Formula & Space group & Method & Volume of the conventional unit cell (Z = 1) [Å³] \\
\hline
Sc1 Se2 Zn1 & P4/mmm, No. 123 & MS1 & 81.97 \\